Calculated properties

formula & space group & functional & result \\
\hline
WP & P6₃mc, No. 186 & DFT-PBEsol & cell volume 63.36 Å³; number of atoms in the cell 4; volume per atom 15.84 Å³ \\
Hg₃S₂Se & Cc, No. 9 & SevenNet-l3i5 (machine-learned potential) & cell volume V 678.5 Å³; number of atoms in the cell 24; volume per atom 28.27 Å³ \\
BaAlAgGe₂ & I4̄m2, No. 119 & BEEF-vdW & conventional cell volume (10 atoms) 236.0 Å³; volume per atom 23.60 Å³ \\
InAlP₂ & P3m1, No. 156 & DFT (LDA) & volume of the conventional unit cell 89.02 Å³; number of formula units Z 1 \\
RbPbTiTaS₆ & P2₁/m, No. 11 & DFT-r2SCAN & volume of the unit cell 471.4 Å³; number of formula units Z 2 \\
Al₆N₅P & Cm, No. 8 & DFT-PBEsol & volume of the unit cell 283.3 Å³; number of formula units Z 2 \\
pyrite-type PdSe₂ & - & DFT-PBEsol & cell volume (Z = 4) 232.8 Å³ \\
Ba₃Zr₂PbO₉ & P3̄m1, No. 164 & SCAN & unit-cell volume (Z = 1) 227.1 Å³; volume per atom 15.14 Å³ \\
Au2CuSbS4 & I-42m & DFT-PBEsol & cell volume V (Z = 2) 345.4 Å³ \\
PuPt & Pm3̄m, No. 221 & DFT-PBEsol & volume of the conventional unit cell 41.17 Å³; number of atoms in the cell 2; volume per atom 20.58 Å³ \\
Hf₂ZrO & Cc, No. 9 & DFT-r2SCAN & cell volume (16 atoms) 278.9 Å³ \\
NaNCO & R3m, No. 160 & DFT-r2SCAN & unit cell volume (hexagonal axes) 165.5 Å³; number of atoms in the cell 12; volume per atom 13.79 Å³ \\